Simulation summary

Crystal, Space group, Method, Result
MgCN2, R-3m, DFT-r2SCAN, conventional cell volume (hexagonal axes) 129.6 Å³; number of atoms in the cell 12
Sc2AlN3, C2/m, PET-OMat-S (machine-learned potential), conventional cell volume 253.2 Å³; number of atoms in the cell 24; volume per atom 10.55 Å³